DFT results

When cubic YZrCu2 [No. 225] is calculated with WC, the cell volume V is 290.0 Å³, the number of atoms in the cell is 16 and the volume per atom is 18.13 Å³.

When Na2RaFeV2O8 [C2/m] is calculated with r2SCAN+U, the cell volume V (28 atoms) is 394.0 Å³.

We ran EAM (force field) on W and found that its cell volume V is 31.70 Å³ and its number of atoms in the cell is 2.

We ran MACE-MPA-0 (machine-learned potential) on pyrochlore Y2Pt2O7 and found that its cell volume V is 1084 Å³, its number of atoms in the cell is 88 and its volume per atom is 12.31 Å³.

We ran r2SCAN+U on CaFe3Si4O12 [C2] and found that its cell volume V is 447.6 Å³ and its number of atoms in the cell is 40.

When orthorhombic CdSb [No. 61] is calculated with DFT (LDA), the cell volume V is 441.4 Å³ and the number of formula units Z is 8.

We ran PET-OMat-S (machine-learned potential) on HfTiO4 [Pmn21] and found that its cell volume V is 140.2 Å³, its number of atoms in the cell is 12 and its volume per atom is 11.68 Å³.

When fluorite-type SrCl2 [Fm-3m] is calculated with r2SCAN-L, the cell volume V (12 atoms) is 337.4 Å³ and the volume per atom is 28.12 Å³.

We ran DFT-HSE06 on CoPtNi2Ag4 [I4mm] (remark: doubtful) and found that its cell volume V (Z = 2) is 246.4 Å³.

When trigonal NbWMoTe6 [No. 156] is calculated with rev-vdW-DF2, the cell volume V is 241.5 Å³ and the number of atoms in the cell is 9.

When AgGaS2 [Pmn21] is calculated with DFT-r2SCAN, the cell volume V (8 atoms) is 174.3 Å³.

When HoAsSe [Pnma] is calculated with DFT-r2SCAN, the cell volume V is 263.6 Å³ and the number of atoms in the cell is 12.